{"formula": "MnFe2O4", "sg": "Cmcm, no. 63", "xc": "r2SCAN+U", "unit cell volume (Z = 4) [Å³]": 282.5}
{"formula": "TiPtSe4", "sg": "P21/m", "xc": "rev-vdW-DF2", "cell volume V (Z = 2) [Å³]": 262.0}
{"formula": "CuAgAl10", "sg": "C2/m, no. 12", "xc": "EAM (force field)", "conventional cell volume [Å³]": 390.1, "number of atoms in the cell": 24}
{"formula": "LaPd2Ga", "sg": "R-3m, no. 166", "xc": "hybrid DFT (HSE06)", "unit cell volume (hexagonal axes) [Å³]": 249.4, "number of atoms in the cell": 12, "volume per atom [Å³]": 20.78}
{"formula": "Nb3Co4Ge4", "sg": "Immm, no. 71", "xc": "DFT (r2SCAN)", "unit cell volume [Å³]": 302.5, "number of atoms in the cell": 22}
{"formula": "perovskite PrScO3", "xc": "rVV10", "unit cell volume [Å³]": 269.6, "number of atoms in the cell": 20}
{"formula": "Ni4Sn7As6", "sg": "R-3, no. 148", "xc": "DFT (r2SCAN)", "cell volume V (hexagonal axes, Z = 3) [Å³]": 1019, "volume per atom [Å³]": 19.98}
{"formula": "FrTlBr2", "sg": "R-3m, no. 166", "xc": "optB86b-vdW", "volume of the conventional unit cell (hexagonal axes, Z = 3) [Å³]": 509.5}